crystal & space group & case & functional & (1-/0) thermodynamic transition level above the valence band edge [eV] & (1-/0) thermodynamic transition level below the conduction band edge [eV] & (2-/1-) thermodynamic transition level above the valence band edge [eV] & (2-/1-) thermodynamic transition level below the conduction band edge [eV] \\
\hline
MgGeTe$_{2}$ & R-3m, No. 166 & Mg monovacancy (V$_{\mathrm{Mg}}$) & HSE & 0.00 & 0.63 & 0.00 & 0.63 \\